Computed values

IrAgCu2 [P2/m] by PET-OMat-S (machine-learned potential) => volume of the conventional unit cell 56.36 Å³, number of atoms in the cell 4
NbPd<sub>3</sub>Te<sub>3</sub> [P2<sub>1</sub>/m] by r2SCAN+rVV10 => unit cell volume 302.4 Å³, number of formula units Z 2
Gd<sub>8</sub>W<sub>7</sub>Mo<sub>5</sub>O<sub>48</sub> [P1] by r2SCAN => cell volume V (68 atoms) 1561 Å³
In3Al2N3P2 [Cm] by r2SCAN => unit cell volume 334.0 Å³, number of atoms in the cell 20, volume per atom 16.70 Å³